Computed values

PBE predicts that ZrNCl (Pmmn, no. 59) has a net spin moment of 0.00 Bohr magnetons per atom.
r²SCAN gives HfZn₃ (Fm3̄m, no. 225) a density of states N(E) averaged over approximately E_F ± 0.2 eV of 0.260 states/eV per atom, an avg. Fermi velocity v_F of 6.178 10⁵ m/s, a polycrystalline shear modulus in the Voigt-Reuss-Hill approximation of 33.06 GPa, a Young's modulus E in the Hill approximation of 90.24 GPa, a direction-averaged Drude plasma frequency of 4.649 eV and a ρ × λ (directional average) of 16.85 10⁻¹⁶ Ω m².
PET-MAD-S 1.6 (machine-learned potential) predicts that MgCNi3 (Pm-3m) (-1% biaxial strain in the (001) plane) has a lowest optical-branch frequency at the BZ center (negative for an imaginary mode) of 151.8 cm^-1.
MACE-MPA-0 (machine-learned potential) gives TiMoGe (R3m, no. 160) (remark: doubtful: it relaxed to a cell whose proportions differ from the given one's by over 8%; without LO-TO splitting) a highest optical phonon frequency at Γ of 215 cm^-1.
a fit to the RPA's screening (on r²SCAN's bands) gives Ba₂CdP₂ (Cmc2₁, no. 36) a screening parameter of 1.19 Å⁻¹.
PBEsol gives Si2GeSn (P-4m2) (+1% biaxial strain in the (001) plane) a bulk elastic modulus of 66 GPa.
r²SCAN+rVV10 gives β-BaCu₂S₂ a hole effective mass in the heaviest direction of 3.52 mₑ, a separation ΔE between the top valence band and the next lower band at the hole band edge of 0.00 eV, a minimum energy separation to the next conduction band for states near the CBM of 1.31 eV, a smallest separation ΔE_min to the next band for near-edge hole states of 0.00 eV, an absolute CBM offset between spin channels of 0.00 eV and an absolute VBM offset between spin channels of 0.00 eV.
PBE predicts that CoNiF₄ (Cmmm, no. 65) (+1.2% biaxial strain in the (001) plane) has a highest spin magnetic moment among all atomic sites of 2.514 μB, a total energy per atom referenced to zero strain of 1.479 meV atom⁻¹ and a direction-averaged in-plane stress σ_ip (positive for tension) of 1.669 GPa.
r²SCAN+D4 gives ZnSiN₂ (R3m, no. 160) (-1.5% biaxial strain in the (0001) plane) a hole effective mass (harmonic mean over directions) of 0.718 mₑ, a total energy per atom referenced to zero strain of 6.861 meV atom⁻¹ and a direction-averaged in-plane stress σ_ip (positive for tension) of -6.933 GPa.
r²SCAN predicts that ZrReP (P6̄2m, no. 189) has a ρ of 11.00 g/cm^3, an E_compound − E_competing phases of 87 meV atom⁻¹, a cohesive energy (E_coh) of 6.49 eV atom⁻¹ and an electronic DOS g(E_F) of 0.51 per eV per atom.
r²SCAN predicts that Sc₂SnP (R3̄m, no. 166) has a net spin moment of 0.00 Bohr magnetons per atom.
PBE gives Al8AsP3Sb4 (R3m) (+3% uniaxial strain along [11-20], other dimensions held) (remark: doubtful: it includes the strain energy of another functional's geometry) a total energy per atom referenced to zero strain of -2.980 meV atom⁻¹.